According to r²SCAN, La$_2$AuAl$_3$ (space group Fmmm) has an energy above hull of 48 meV/atom, a cohesive energy of 4.31 eV/atom, a states at Fermi level of 0.71 per eV per atom, an unenhanced Sommerfeld coefficient of 9.96 mJ/(mol K²), a density of 6.18 g/cm³ and a formation energy with spin-orbit coupling of -0.646 eV/atom.
According to r²SCAN, MgPd$_3$In$_3$ (space group R$\bar{3}$m) has an energy above hull of 69 meV/atom, a cohesive energy of 3.59 eV/atom, a states at Fermi level of 0.39 per eV per atom, an unenhanced Sommerfeld coefficient of 6.44 mJ/(mol K²) and a density of 8.58 g/cm³.
At the r²SCAN level, Cu3Ag4 (space group I4mm) shows an energy above hull of 82 meV/atom, a cohesive energy of 3.23 eV/atom, a states at Fermi level of 0.27 per eV per atom, an unenhanced Sommerfeld coefficient of 4.55 mJ/(mol K²) and a density of 9.97 g/cm³.
According to r²SCAN, Mg$_3$CrHf$_2$N$_6$ (space group C2/m) has an energy above hull of 62 meV/atom, a cohesive energy of 5.52 eV/atom, a states at Fermi level of 0.27 per eV per atom, an unenhanced Sommerfeld coefficient of 7.6 mJ/(mol K²), a density of 7.40 g/cm³ and a formation energy with spin-orbit coupling of -1.348 eV/atom.
At the r²SCAN level, Ti$_5$Sb$_3$P (space group P6$_3$/mcm) shows an energy above hull of 50 meV/atom, a cohesive energy of 4.57 eV/atom, a states at Fermi level of 0.70 per eV per atom, an unenhanced Sommerfeld coefficient of 14.94 mJ/(mol K²), a density of 6.66 g/cm³ and a formation energy with spin-orbit coupling of -0.743 eV/atom.
According to r²SCAN, CaIrSi (space group Pnma) has an energy above hull of 61 meV/atom, a cohesive energy of 5.47 eV/atom, a states at Fermi level of 0.42 per eV per atom, an unenhanced Sommerfeld coefficient of 2.97 mJ/(mol K²), a density of 8.10 g/cm³ and a formation energy with spin-orbit coupling of -0.837 eV/atom.
At the r²SCAN level, La5IrGe2 (space group Pnma) shows an energy above hull of 0.0 meV/atom, a cohesive energy of 5.18 eV/atom, a states at Fermi level of 0.63 per eV per atom, an unenhanced Sommerfeld coefficient of 11.92 mJ/(mol K²), a density of 7.31 g/cm³ and a formation energy with spin-orbit coupling of -0.857 eV/atom.
At the r²SCAN level, Sc3PdAuIn3 (space group P-6) shows an energy above hull of 9 meV/atom, a cohesive energy of 4.09 eV/atom, a states at Fermi level of 0.56 per eV per atom, an unenhanced Sommerfeld coefficient of 10.64 mJ/(mol K²), a density of 7.86 g/cm³ and a formation energy with spin-orbit coupling of -0.751 eV/atom.
At the r²SCAN level, CrCmOTe$_2$ (space group C2/m) shows an energy above hull of 78 meV/atom, a cohesive energy of 4.61 eV/atom, a states at Fermi level of 0.16 per eV per atom, an unenhanced Sommerfeld coefficient of 0.45 ×10⁻⁴ k_B/K per atom, a density of 8.70 g/cm³ and a net moment of 0.00 μB per formula unit.
According to r²SCAN, Ba$_2$In$_3$Ga$_4$Ge (space group P$\bar{4}$m2) has an energy above hull of 55 meV/atom, a cohesive energy of 3.10 eV/atom, a states at Fermi level of 0.27 per eV per atom, an unenhanced Sommerfeld coefficient of 6.5 mJ/(mol K²) and a density of 6.30 g/cm³.
At the r²SCAN level, AcRuGeN (space group P4/nmm) shows an energy above hull of 0.0 meV/atom, a cohesive energy of 5.49 eV/atom, a states at Fermi level of 0.26 per eV per atom, an unenhanced Sommerfeld coefficient of 2.48 mJ/(mol K²), a density of 9.36 g/cm³ and a formation energy with spin-orbit coupling of -0.870 eV/atom.
At the r²SCAN level, La$_2$PtGa$_3$ (space group Fmmm) shows an energy above hull of 44 meV/atom, a cohesive energy of 4.60 eV/atom, a states at Fermi level of 0.83 per eV per atom, an unenhanced Sommerfeld coefficient of 11.76 mJ/(mol K²), a density of 8.04 g/cm³ and a formation energy with spin-orbit coupling of -0.922 eV/atom.
At the r²SCAN level, CaPtZn$_3$ (space group Cmcm) shows an energy above hull of 50 meV/atom, a cohesive energy of 2.96 eV/atom, a states at Fermi level of 0.35 per eV per atom, an unenhanced Sommerfeld coefficient of 4.15 mJ/(mol K²), a density of 7.71 g/cm³ and a formation energy with spin-orbit coupling of -0.508 eV/atom.
According to r²SCAN, CsCl-type DyMg has an energy above hull of 0.0 meV/atom, a states at Fermi level of 1.28 per eV per atom, an unenhanced Sommerfeld coefficient of 6.06 mJ/(mol K²) and a density of 5.70 g/cm³.
According to r²SCAN, Ti$_3$AuCN (space group P$\bar{3}$m1) has an energy above hull of 46 meV/atom, a cohesive energy of 6.14 eV/atom, a states at Fermi level of 0.28 per eV per atom, an unenhanced Sommerfeld coefficient of 4.02 mJ/(mol K²), a density of 8.21 g/cm³ and a formation energy with spin-orbit coupling of -1.166 eV/atom.
According to r²SCAN, La8CoRu2 (space group C2/m) has an energy above hull of 71 meV/atom, a cohesive energy of 4.59 eV/atom, a states at Fermi level of 0.96 per eV per atom, an unenhanced Sommerfeld coefficient of 24.8 mJ/(mol K²) and a density of 6.48 g/cm³.